r2SCAN run on Tl2Ag2SeS (space group P4mm, tetragonal), superlattice period 1 + 1 finished: mean electron effective mass = 0.18 electron masses
r2SCAN run on Be2Si2SbAs3 (space group C2, monoclinic) finished: onset of strong absorption (10 per μm) = 2.537 eV, reflectance at 589 nm = 34.82 %, refractive index at 589 nm = 3.878, extinction coefficient at 589 nm = 0.070, refractive index at 193 nm = 1.464, extinction coefficient at 193 nm = 2.778
r2SCAN+rVV10 run on Pa(PO4)F2 (space group Pmmn) finished: calculated layer band gap = 3.66 eV, calculated layer least direct gap = 3.67 eV, calculated layer band gap with spin-orbit coupling = 3.55 eV
r2SCAN run on CuTa4Se8 (space group P63/mmc, hexagonal) finished: electrons per atom (filled shells, Cu 3d) = 9.7, band centre from the Fermi level (filled shells, Cu 3d) = -2.30 eV, electrons per atom (filled shells, Ta 5d) = 3.9, band centre from the Fermi level (filled shells, Ta 5d) = -2.86 eV, electrons per atom (filled shells, Se 4p) = 4.4, band centre from the Fermi level (filled shells, Se 4p) = -3.50 eV
PET-OMat-S (machine-learned potential) run on CsRbNa2Se2 (space group P4mm), Pb substituting for Na, 1 in 8 finished: substitution energy = 2.06 eV
r2SCAN run on Mo13Mn3 (space group Amm2, orthorhombic) finished: electrons per atom (filled shells, Mo 4d) = 5.2, band centre from the Fermi level (filled shells, Mo 4d) = -2.73 eV, electrons per atom (filled shells, Mn 3d) = 5.6, band centre from the Fermi level (filled shells, Mn 3d) = -2.80 eV
r2SCAN run on a-ZrO2/Ru3Zr interface (remark: a learned potential made the glass; this method failed a lab check: effective work function on HfO₂) finished: effective work function = 4.177 eV
r2SCAN run on MgRhPt (space group Imma, orthorhombic) finished: interband ε2 (3 eV) = 11, interband ε2 (5 eV) = 5.4